Computed values

Q: What does r2SCAN+rVV10 give for C18H14N2O4S (P-1)?
A: The principal component of the electric field gradient at the sulfur site is -20.9 ×10²¹ V/m², the asymmetry parameter η of the S EFG tensor is 0.92, the magnitude of the S quadrupole coupling constant is 35.2 MHz and the position of the highest-frequency peak in the sulfur NQR spectrum is 19.9 MHz.

Task: estimate the PBEsol+DMFT result for MoBaPO₆ (P312, trigonal) (remark: not the ground state).
Answer: long-time d-shell moment in the paramagnet (maximum over sites) 0.903 μB and largest instantaneous d-electron local moment 1.650 μB

Q: What does HSEsol give for SnPb₃S₂Se₂ (Pmm2, orthorhombic) (under uniaxial strain of +1.5% in the [100] direction)?
A: The computed lowest direct bandgap is 0.312 eV.

Q: What does r²SCAN give for NiMg₈ (I4/mmm, tetragonal)?
A: The reflectivity (450 nm) is 82 %, the reflectivity (550 nm) is 82 %, the reflectivity (633 nm) is 81 % and the reflectivity (650 nm) is 81 %.

Task: estimate the HSE06 result for a-Si₁₉.₃La₁₈.₆O₅₃.₄N₈.₇ (remark: a learned potential made the glass).
Answer: computed band gap (tail states included) 4.679 eV

Task: estimate the r²SCAN result for Eu₂BrClF₂ (P4mm, tetragonal).
Answer: vibrational Helmholtz free energy at 50 K 29 meV atom⁻¹, vibrational Helmholtz free energy at 100 K 24 meV atom⁻¹, vibrational Helmholtz free energy at 200 K 3 meV atom⁻¹, vibrational Helmholtz free energy at 298 K -29 meV atom⁻¹, vibrational Helmholtz free energy at 600 K -171 meV atom⁻¹ and vibrational Helmholtz free energy at 1000 K -419 meV atom⁻¹

Q: What does GGA-PBEsol give for black orthorhombic PbCsI₃ (biaxial ε_∥ = -0.5%, (001) plane)?
A: The minimum optical phonon frequency ω_min at the Γ point (imaginary modes negative) is 16.83 1/cm.

Task: estimate the r²SCAN result for PtMg₂Ca₈ (C2/m, monoclinic).
Answer: Fermi-level DOS projected onto Ca 3d orbitals (per eV per Ca atom) 0.87 and Fermi-level DOS projected onto Pt 5d orbitals (per eV per Pt atom) 0.086

Q: What does r2SCAN shifted to the HSE06 gap give for scheelite-type RbTcO4 (I41/a)?
A: The refractive index at 589 nm (E ⊥ c) is 1.93 and the index of refraction along c at a wavelength of 589 nm is 1.92.

Q: What does r²SCAN give for Sn-119 Moessbauer spectrometry of Sn₆ScLa (P4/mmm, tetragonal)?
A: The mean isomer shift δ with respect to CaSnO₃ or SnO₂ is 2.49 mm/s.

Task: estimate the r²SCAN result for RhSr₂SbO₆ (P2₁/c, monoclinic).
Answer: effective mass of holes in the b direction 1.9 m₀, effective mass of holes at 10° to the a-axis 2.0 m₀ and hole mass 10° off the ab-plane normal 2.3 m₀

Task: estimate the r²SCAN result for GaPt₄MgSc₂ (P4/mmm, tetragonal).
Answer: N(E_F) 0.35 per eV per atom

Task: estimate the r²SCAN result for Sc2HfN3 (P-3m1).
Answer: V/N 11.4 Å3/atom

Q: What does GGA-PBEsol give for Al₂Ga₃P₃As₂ (Imm2, orthorhombic) (remark: doubtful)?
A: The average electron effective mass is 0.25 m₀.

Q: What does r2SCAN with HSE06 band edges give for a Zn monovacancy (V_Zn) in tetragonal ZnP₂ (remark: further charges may be stable)?
A: The (2-/1-) defect level above the top of the valence band is 1.04 eV and the (2-/1-) defect level below the bottom of the conduction band is 1.11 eV.

Task: estimate the r2SCAN+rVV10 result for BiPdSr (P6₃/mmc, hexagonal).
Answer: closest Pd–Bi contact distance 2.69 Å and closest Sr–Pd contact distance 3.51 Å